| formula | space group | functional | remark | 300 K thermoelectric power (TEP) without doping [μV/K] | 600 K thermoelectric power (TEP) without doping [μV/K] | 900 K thermoelectric power (TEP) without doping [μV/K] |
|---|---|---|---|---|---|---|
| In2Se3 (indium sesquiselenide) | P-3m1 | r2SCAN+SOC | The undoped crystal's own electrons and holes change the coefficient by 10 μV/K or more up to 10¹⁸ per cm³ at 300 K, up to 10²⁰ at 600 K and up to 10²⁰ at 900 K, and the second set's often at heavier doping and lower temperature too. Those values, of which some even have their sign reversed, hang on the gap, and on giving electrons and holes the same relaxation time. r2SCAN usually makes a gap too narrow. HSE06 gives these bands a gap of 0.60 eV | -214 | -116 | -91 |